DFT results

Heusler Rh2MnGe | r2SCAN meta-GGA | unit cell volume (16 atoms) 220.2 Å³
CoPaON (P4/mmm, no. 123) | r2SCAN meta-GGA | conventional cell volume (Z = 1) 51.08 Å³ | volume per atom 12.77 Å³
Re2RuZn2P3 (P3m1) | r²SCAN+rVV10 | unit-cell volume (Z = 1) 118.2 Å³ | volume per atom 14.77 Å³
NaHSe (C2, no. 5) | r2SCAN meta-GGA | conventional cell volume 300.1 Å³ | number of atoms in the cell 12
D022 VNi3 (I4/mmm, no. 139) | vdW-DF3-opt2 | unit-cell volume 87.76 Å³ | number of atoms in the cell 8 | volume per atom 10.97 Å³
TiAs (F-43m, no. 216) | PET-OMat-S (machine-learned potential) | volume of the unit cell (Z = 4) 190.9 Å³ | volume per atom 23.86 Å³
Y2AlTeSeBr3Cl2 (C2, no. 5) | r2SCAN meta-GGA | unit cell volume (40 atoms) 1369 Å³
LiBaPO4 (P63, no. 173) | r2SCAN meta-GGA | unit-cell volume 197.1 Å³ | number of atoms in the cell 14 | volume per atom 14.08 Å³
Li2AgBiBr6 (R3, no. 146) | r²SCAN+D3(BJ) | unit cell volume (hexagonal axes) 803.5 Å³ | number of formula units Z 3
W5Mn3 (I4/mmm, no. 139) | r2SCAN meta-GGA (remark: doubtful) | cell volume (Z = 2) 232.7 Å³
Ba3S2Se (P-3m1) | r2SCAN meta-GGA | unit-cell volume 205.8 Å³ | number of atoms in the cell 6 | volume per atom 34.30 Å³
TiMo7 (P4/mmm, no. 123) | PET-OMat-S (machine-learned potential) | volume of the conventional unit cell 126.0 Å³ | number of atoms in the cell 8